First-principles data

## orthorhombic In2O3 (indium(III) oxide) in Pmma
PBEsol results
volume of the unit cell (Z = 2): 132.2 Å³
volume per atom: 13.22 Å³